## Sc<sub>4</sub>InC<sub>2</sub>S(11-20) slab [P-6m2, No. 187], 8.4 Å slab
vdW-DF3-opt1 results
remark: doubtful: it includes the strain energy of another functional's geometry
surface energy γ: 1.72 J/m^2

## SrPtSn(100) slab [Pnma, No. 62]
r2SCAN meta-GGA results
surface energy γ: 0.89 J/m^2

## Cr<sub>2</sub>As(001) slab [P4/nmm, No. 129], terminated by Cr over As
r2SCAN meta-GGA results
surface energy γ: 0.83 J/m^2

## Pb4HfS6 [R-3c], (01-12) surface
r²SCAN+rVV10 results
surface energy γ: 0.36 J/m^2

## Cr<sub>3</sub>N<sub>2</sub>(0001) slab [R-3c, No. 167], terminated by N over 3 Cr
r2SCAN meta-GGA results
surface energy γ: 1.89 J/m^2

## Ba<sub>2</sub>Mn<sub>3</sub>Sb<sub>2</sub>O<sub>2</sub>(101) slab [I4/mmm, No. 139], terminated by a half-occupied layer of MnO over Sb
r2SCAN meta-GGA results
surface energy γ: 0.82 J/m^2

## CsNa<sub>2</sub>TaS<sub>4</sub>(100) slab [I-42m, No. 121], 14.4 Å slab
TM results
remark: doubtful: it includes the strain energy of another functional's geometry
surface energy γ: 0.27 J/m^2

## Rb<sub>4</sub>HfO<sub>4</sub>(101) slab [P-1, No. 2]
r2SCAN meta-GGA results
surface energy γ: 0.30 J/m^2

## NaMgAs(001) slab [P4/nmm, No. 129]
r2SCAN meta-GGA results
surface energy γ: 0.32 J/m^2

## Ti<sub>4</sub>Ag<sub>9</sub>C<sub>3</sub>(0001) slab [R-3m, No. 166]
r2SCAN meta-GGA results
surface energy γ: 0.87 J/m^2

## Zr<sub>2</sub>Zn<sub>3</sub>(001) slab [Cmcm, No. 63], 6.3 Å slab
DFT-LDA results
remark: doubtful: it includes the strain energy of another functional's geometry
surface energy γ: 2.21 J/m^2

## TaWNi<sub>6</sub>(011) slab [Pmm2, No. 25], non-spin-polarized
r2SCAN meta-GGA results
surface energy γ: 2.88 J/m^2

## Ti4NbIn3 [I4/mmm], (112) surface
r2SCAN meta-GGA results
surface energy γ: 1.80 J/m^2

## Ca3Al2As4 [C2/c], (10-1) surface, ending in Al over CaAs
r2SCAN meta-GGA results
surface energy γ: 0.57 J/m^2

## MgCdZn2Te4 [P3m1], (11-20) surface, 11.0 Å film
vdW-DF2 results
remark: doubtful: it includes the strain energy of another functional's geometry
surface energy γ: 0.24 J/m^2

## Rb<sub>2</sub>Au<sub>3</sub>In(001) slab [Pmma, No. 51]
r2SCAN meta-GGA results
surface energy γ: 0.43 J/m^2

## CaNiGe(001) slab [P4/nmm, No. 129], terminated by Ca over Ge
r2SCAN meta-GGA results
surface energy γ: 0.51 J/m^2

## Zn4Al3 [P63/m], (0001) surface, 4.6 Å film
SevenNet-l3i5 (machine-learned potential) results
surface energy γ: 0.50 J/m^2

## CoPtNi3 [R3m], (11-20) surface, 7.7 Å film
HSE06 hybrid DFT results
remark: doubtful: it includes the strain energy of another functional's geometry
surface energy γ: 1.74 J/m^2

## InPS<sub>4</sub>(112) slab [I-4, No. 82]
r2SCAN meta-GGA results
surface energy γ: 0.36 J/m^2

## TlCu<sub>3</sub>In<sub>6</sub>SiTe<sub>13</sub>(01-1) slab [P1, No. 1]
r²SCAN+rVV10 results
remark: may be polar
surface energy γ: 0.43 J/m^2

## LaHS2 [P21/m], (010) surface, 13.2 Å film
HSE06 hybrid DFT results
remark: doubtful: it includes the strain energy of another functional's geometry
surface energy γ: 0.50 J/m^2

## HfRu<sub>6</sub>P<sub>4</sub>(11-22) slab [P-6m2, No. 187]
r2SCAN meta-GGA results
surface energy γ: 2.22 J/m^2

## Ag2Mg3Cd2I12 [P2/m], (001) surface
r2SCAN meta-GGA results
surface energy γ: 0.02 J/m^2